Calculated properties

crystal	space group	functional	result
Ga$_2$ZnHf$_6$	P-62m, no. 189	DFT (r2SCAN)	ε$_2$ at 0.5 eV excluding the intraband (Drude) term 37; ε$_2$ at 0.75 eV excluding the intraband (Drude) term 23; ε$_2$ at 1 eV excluding the intraband (Drude) term 18; ε$_2$ at 1.25 eV excluding the intraband (Drude) term 18; ε$_2$ at 1.5 eV excluding the intraband (Drude) term 19; ε$_2$ at 2 eV excluding the intraband (Drude) term 24
α-SnO	P4/nmm	r²SCAN+rVV10	ε$_2$ at 0.5 eV excluding the intraband (Drude) term 0.00; ε$_2$ at 0.75 eV excluding the intraband (Drude) term 0.00; ε$_2$ at 1 eV excluding the intraband (Drude) term 0.00; ε$_2$ at 1.25 eV excluding the intraband (Drude) term 0.00; ε$_2$ at 1.5 eV excluding the intraband (Drude) term 0.00; ε$_2$ at 2 eV excluding the intraband (Drude) term 0.00
Fe$_2$Ge	I4/mmm, no. 139	DFT (r2SCAN)	ε$_2$ at 0.5 eV excluding the intraband (Drude) term 33; ε$_2$ at 0.75 eV excluding the intraband (Drude) term 41; ε$_2$ at 1 eV excluding the intraband (Drude) term 27; ε$_2$ at 1.25 eV excluding the intraband (Drude) term 26; ε$_2$ at 1.5 eV excluding the intraband (Drude) term 21; ε$_2$ at 2 eV excluding the intraband (Drude) term 16
Al$_4$ZnCu$_3$Sr$_2$	P-4m2, no. 115	DFT (r2SCAN)	ε$_2$ at 3 eV excluding the intraband (Drude) term 5.0; ε$_2$ at 5 eV excluding the intraband (Drude) term 4.8
TaV3Ga2	C2/m	DFT (r2SCAN)	ε$_2$ at 0.5 eV excluding the intraband (Drude) term 76; ε$_2$ at 0.75 eV excluding the intraband (Drude) term 48; ε$_2$ at 1 eV excluding the intraband (Drude) term 42; ε$_2$ at 1.25 eV excluding the intraband (Drude) term 37; ε$_2$ at 1.5 eV excluding the intraband (Drude) term 31; ε$_2$ at 2 eV excluding the intraband (Drude) term 24
Au$_3$AgMg$_2$Y$_3$	Amm2, no. 38	DFT (r2SCAN)	ε$_2$ at 3 eV excluding the intraband (Drude) term 6.7; ε$_2$ at 5 eV excluding the intraband (Drude) term 6.0
Y6SiTe3S2	C2/m	r²SCAN+rVV10	ε$_2$ at 3 eV excluding the intraband (Drude) term 6.4; ε$_2$ at 5 eV excluding the intraband (Drude) term 8.2
Y6Ge2BiTe3	C2/m	r²SCAN+rVV10	ε$_2$ at 3 eV excluding the intraband (Drude) term 9.1; ε$_2$ at 5 eV excluding the intraband (Drude) term 10
Bi$_2$Au$_2$Pd$_3$	C2/m, no. 12	DFT (r2SCAN)	ε$_2$ at 3 eV excluding the intraband (Drude) term 15; ε$_2$ at 5 eV excluding the intraband (Drude) term 7.1
In$_5$MgLa	P4/mmm, no. 123	DFT (r2SCAN)	ε$_2$ at 0.5 eV excluding the intraband (Drude) term 110; ε$_2$ at 0.75 eV excluding the intraband (Drude) term 78; ε$_2$ at 1 eV excluding the intraband (Drude) term 54; ε$_2$ at 1.25 eV excluding the intraband (Drude) term 37; ε$_2$ at 1.5 eV excluding the intraband (Drude) term 26; ε$_2$ at 2 eV excluding the intraband (Drude) term 16
AlScCa	P6$_3$/mmc, no. 194	DFT (r2SCAN)	ε$_2$ at 3 eV excluding the intraband (Drude) term 11; ε$_2$ at 5 eV excluding the intraband (Drude) term 6.6
Ca2AgZnN	P21/m	DFT (r2SCAN)	ε$_2$ at 3 eV excluding the intraband (Drude) term 6.0; ε$_2$ at 5 eV excluding the intraband (Drude) term 4.7
Zn$_2$AuCu	I4/mmm, no. 139	DFT (r2SCAN)	ε$_2$ at 0.5 eV excluding the intraband (Drude) term 46; ε$_2$ at 0.75 eV excluding the intraband (Drude) term 21; ε$_2$ at 1 eV excluding the intraband (Drude) term 8.4; ε$_2$ at 1.25 eV excluding the intraband (Drude) term 5.9; ε$_2$ at 1.5 eV excluding the intraband (Drude) term 4.8; ε$_2$ at 2 eV excluding the intraband (Drude) term 6.0
GaLaSb$_2$	P6/mmm, no. 191	r²SCAN+rVV10	ε$_2$ at 0.5 eV excluding the intraband (Drude) term 94; ε$_2$ at 0.75 eV excluding the intraband (Drude) term 45; ε$_2$ at 1 eV excluding the intraband (Drude) term 33; ε$_2$ at 1.25 eV excluding the intraband (Drude) term 24; ε$_2$ at 1.5 eV excluding the intraband (Drude) term 22; ε$_2$ at 2 eV excluding the intraband (Drude) term 17
LaRh6P4	P-6m2	DFT (r2SCAN)	ε$_2$ at 0.5 eV excluding the intraband (Drude) term 31; ε$_2$ at 0.75 eV excluding the intraband (Drude) term 26; ε$_2$ at 1 eV excluding the intraband (Drude) term 23; ε$_2$ at 1.25 eV excluding the intraband (Drude) term 19; ε$_2$ at 1.5 eV excluding the intraband (Drude) term 18; ε$_2$ at 2 eV excluding the intraband (Drude) term 21
NbRhPt	Cmcm	DFT (r2SCAN)	ε$_2$ at 0.5 eV excluding the intraband (Drude) term 71; ε$_2$ at 0.75 eV excluding the intraband (Drude) term 53; ε$_2$ at 1 eV excluding the intraband (Drude) term 38; ε$_2$ at 1.25 eV excluding the intraband (Drude) term 35; ε$_2$ at 1.5 eV excluding the intraband (Drude) term 37; ε$_2$ at 2 eV excluding the intraband (Drude) term 32